Within r²SCAN, MoTaLa2N5 in P21 is found to have an E_f of -1.29 eV per atom.